| Compound | Space group | Theory | Bulk modulus [GPa] |
|---|---|---|---|
| InAg6Sr2 | #164 | r²SCAN | 58 |